{"compound": "GeIn2S4", "space_group": "Pnma, #62", "system": "In-site Pr, Wyckoff 4c, x = 0.07, y = 0.25, z = 0.1, in the chemical potential limit that most favors the defect", "method": "r2SCAN with HSE06 band edges", "formation energy for EF in the middle of the band gap [eV]": 0.88}
{"compound": "S4Se2V2Zr", "space_group": "P-3m1, #164", "method": "r2SCAN+rVV10", "DOS within ~0.2 eV of EF [states/eV per atom]": 0.353, "spin polarization near the Fermi level [%]": 84.76, "largest on-site spin moment [μB]": 1.279}
{"compound": "CH3NH3C4H5O6", "space_group": "P1, #1", "method": "r2SCAN+rVV10", "distance to the convex hull [meV atom⁻¹]": 142, "atomization energy per atom [eV/atom]": 4.44, "density [g/cc]": 1.59}
{"compound": "gadolinium tungstate (Gd2W3O12)", "space_group": "C2/c, #15", "system": "at 300 kelvin", "method": "r2SCAN meta-GGA", "a-axis lattice thermal conductivity of a single 100 nm grain [W/mK]": 1.7, "lattice thermal conductivity along the b axis within a single 100 nm grain [W/mK]": 1.6, "lattice thermal conductivity along the c axis within a single 100 nm grain [W/mK]": 1.4}
{"compound": "Hg2Yb", "space_group": "P6/mmm, #191", "system": "(11-22) facet", "method": "r2SCAN meta-GGA", "surface energy γ [J m-2]": 0.75}
{"compound": "CeLa2O6Rb2", "space_group": "C2/m, #12", "method": "r2SCAN shifted to the HSE06 gap", "n∞": 1.80, "high-frequency dielectric constant ε∞": 3.25, "589 nm refractive index": 1.84, "optical birefringence (λ → ∞)": 0.137, "optical anisotropy Δn (589 nm)": 0.151, "Abbe number": 33}
{"compound": "IrSrZn2", "space_group": "R3m, #160", "system": "(0001) biaxial strain, ε∥ = -4.5%, ε⊥ = 0", "method": "DFT-LDA", "theoretical energy band gap [eV]": 0.00}
{"compound": "F6Li2MgZn", "space_group": "P4/mmm, #123", "method": "r2SCAN+D3(BJ)", "V/N [Å³/atom]": 11.8}
{"compound": "CrB-type tantalum monoboride", "measured": "resistivity = 100 μΩ cm (orthorhombic, 298 K), resistivity = 100 μΩ cm (rhombic)", "method": "r2SCAN meta-GGA", "resistivity at 300 K with current parallel to a [micro-ohm cm]": 12, "electrical resistivity along the b axis at 300 K [micro-ohm cm]": 8.2, "ρ (I ∥ c) at 300 K [micro-ohm cm]": 7.9}
{"compound": "monoclinic hafnium oxide", "space_group": "P21/c, #14", "system": "Hf vacancy next to an interstitial Li atom", "method": "HSE06 hybrid DFT", "remark": "the atom fills the vacancy; shallow levels aren't counted", "most negative thermodynamically stable charge state [e]": -3}
{"compound": "amorphous LaAlO3", "system": "interstitial O", "method": "HSE06 hybrid DFT", "remark": "this method missed its lab check; a learned potential made the glass", "spread (1σ) across sites of the vertical defect level above Ev for charge +1 to 0 [eV]": 0.26, "spread (1σ) across sites of the vertical defect level above Ev for charge -1 to -2 [eV]": 0.48, "spread (1σ) across sites of the vertical defect level above Ev for charge -2 to -1 [eV]": 0.06}
{"compound": "C12H14AgN3O3S", "space_group": "Pc, #7", "method": "r2SCAN+rVV10", "elastic shear modulus [GPa]": 9.1, "Young's modulus (Y) [GPa]": 23.8, "transverse contraction ratio": 0.31, "density [g/cc]": 2.02, "bulk modulus B [GPa]": 17.7, "universal anisotropy": 3.0}
{"compound": "AgPdTi4", "space_group": "P4/mmm, #123", "method": "r2SCAN meta-GGA", "imaginary part of the interband dielectric function at 0.5 eV": 57, "imaginary part of the interband dielectric function at 0.75 eV": 36, "imaginary part of the interband dielectric function at 1 eV": 31, "imaginary part of the interband dielectric function at 1.25 eV": 27, "imaginary part of the interband dielectric function at 1.5 eV": 34, "imaginary part of the interband dielectric function at 2 eV": 31}
{"compound": "AuGa2Pt", "system": "(110) thin film, with a thickness of about 9 Å, orientation given in the ordered crystal's own axes", "method": "MS1", "vacuum work function [eV]": 4.27}
{"compound": "C8H8FNO2", "space_group": "P21/c, #14", "method": "r2SCAN+rVV10", "2p-projected electron count per N site in the occupied bands": 3.9, "centre of gravity of the occupied N 2p states with respect to the top of the valence band [eV]": -6.85, "2p-projected electron count per F site in the occupied bands": 5.2, "centre of gravity of the occupied F 2p states with respect to the top of the valence band [eV]": -5.56}
{"compound": "MgTaCo2", "space_group": "Fm-3m", "method": "AM05", "remark": "doubtful: the smearing may have much effect on the result", "magnetic moment [Bohr magnetons per atom]": 0.15}